Computed values

BiSc15Ta16O64 (bismuth scandium tantalum oxide) in C2, no. 5 by r²SCAN → cell volume V (Z = 2) 2258 Å³
WVGe2Si2 in P4/mmm, no. 123 by GGA-PBEsol → cell volume 82.37 Å³, number of atoms in the cell 6
Ce2CoAgIn in Pmc21 by MACE-MPA-0 (machine-learned potential) → volume of the unit cell (10 atoms) 229.1 Å³
BaPd2As2 in P4/mmm by r²SCAN+rVV10 → unit cell volume 109.0 Å³, number of formula units Z 1, volume per atom 21.80 Å³
SrMgRh in P4/nmm by r²SCAN → volume of the unit cell 143.6 Å³, number of formula units Z 2, volume per atom 23.93 Å³
Li3USn2Te6 (lithium uranium tin telluride) in C2/m, no. 12 by r²SCAN+rVV10 → unit-cell volume (Z = 2) 693.1 Å³
Na2YSbSe4 in P2/m by r²SCAN → volume of the conventional unit cell (8 atoms) 206.0 Å³
TiNi2Zn intermetallic in P4/mmm, no. 123 by rVV10 → unit cell volume 52.43 Å³, number of atoms in the cell 4
HfZr2Pt3Zn3 intermetallic in Amm2, no. 38 by GGA-PBEsol → unit-cell volume (18 atoms) 304.6 Å³
MgCd2ZnSe4 (magnesium cadmium zinc selenide) in P-42m, no. 111 by LDA → unit cell volume (8 atoms) 205.4 Å³
Cs2LiSbCl6 in I4/mmm by PET-OMat-S+D3(BJ) (machine-learned potential) → unit cell volume (20 atoms) 573.7 Å³
PtHg intermetallic in P4/mmm, no. 123 by optB88-vdW → conventional cell volume (Z = 1) 36.26 Å³
Zr4Hf3N7 in C2/m by GGA-PBEsol → conventional cell volume 324.8 Å³, number of formula units Z 2
Mg2GeS4 in Pnma by r²SCAN → unit-cell volume (Z = 4) 576.8 Å³
Ga8Cd2P8SeS in Pm, no. 6 by SevenNet-l3i5+D3(BJ) (machine-learned potential) → volume of the conventional unit cell 425.6 Å³, number of atoms in the cell 20
Li2Ga intermetallic in Cmcm, no. 63 by PET-OMat-S (machine-learned potential) → volume of the conventional unit cell (Z = 4) 186.3 Å³
α-quicksilver in R-3m, no. 166 by HSE03 → volume of the unit cell (hexagonal axes, 3 atoms) 83.56 Å³, volume per atom 27.85 Å³
Ge2Sn in I-4m2, no. 119 by HSE → volume of the unit cell (12 atoms) 321.6 Å³, volume per atom 26.80 Å³
Ti2CS MAX phase by r²SCAN → unit cell volume (8 atoms) 99.67 Å³
GeSi2O6 in C222, no. 21 by PET-OMat-S (machine-learned potential) → volume of the conventional unit cell (18 atoms) 268.0 Å³
ZrNb2Ru5B2 in Cmmm by r²SCAN → conventional cell volume 541.6 Å³, number of formula units Z 4
ZnCdSeS in Pca2_1, no. 29 by r²SCAN → unit-cell volume 383.4 Å³, number of formula units Z 4
W9Tc11Zn3Si37 (tungsten technetium zinc silicide) in P4mm, no. 99 by r²SCAN → volume of the unit cell (60 atoms) 788.4 Å³, volume per atom 13.14 Å³
Cd3TeS2 in C2 by r²SCAN → unit-cell volume (24 atoms) 601.0 Å³
Pd6BBi2 in Fm-3m, no. 225 by LAK → unit cell volume (36 atoms) 649.9 Å³, volume per atom 18.05 Å³
Au2AlGaO4 (gold aluminum gallium oxide) in R-3m, no. 166 by HSE → volume of the conventional unit cell (hexagonal axes) 277.8 Å³, number of formula units Z 3
Ti3Ru5B2 (titanium ruthenium boride) in P4/mbm, no. 127 by r²SCAN → cell volume V 253.2 Å³, number of formula units Z 2, volume per atom 12.66 Å³
CrB-type vanadium monoboride by SCAN+rVV10 → unit cell volume (Z = 4) 71.29 Å³
Ga2Zr8BC in P422, no. 89 by r²SCAN → volume of the unit cell (12 atoms) 217.0 Å³
Co3Ti3Si2Ge in P-6, no. 174 by MACE-MPA-0 (machine-learned potential) → unit cell volume 119.1 Å³, number of formula units Z 1, volume per atom 13.23 Å³
Y2NBr3 in C2/m by LDA → volume of the unit cell 573.4 Å³, number of formula units Z 4
Pb2MnO4 (lead manganese oxide) in P-42_1c, no. 114 by revPBE+D3 → unit cell volume (56 atoms) 851.8 Å³